Simulation summary

MACE-MPA-0 (machine-learned potential) gives tetragonal Ta₂Nb₂Ru (I4/mmm) an incompressibility of 248 GPa.

r2SCAN predicts that SrCa(O2)2 (C2) has an incompressibility of 86 GPa.

r2SCAN gives monoclinic Mg₂Mn₃TiS₈ (C2/m) an incompressibility of 71 GPa.

r2SCAN predicts that VW2Al (Ama2) has an incompressibility of 237 GPa.

PBEsol predicts that orthorhombic TaWV₄ (Cmmm) has an incompressibility of 216 GPa.

r2SCAN predicts that hexagonal Lu₂Th₃Sn₃B (P6₃/mcm) has an incompressibility of 80 GPa.

r2SCAN gives monoclinic La₂Ni₅B₄ (C2/m) an incompressibility of 147 GPa.

PBEsol gives W2ZnC (R-3m) an incompressibility of 218 GPa.

r2SCAN gives tetragonal CaPdGa₆ (P4/mmm) an incompressibility of 75 GPa.

r2SCAN predicts that Nd4Zr3TiO14 (R-3m) has an incompressibility of 181 GPa.

r2SCAN predicts that ZrMoO4 (P2/c) has an incompressibility of 209 GPa.

r2SCAN predicts that tetragonal Ti₄CuAu₃ (P4mm) has an incompressibility of 154 GPa.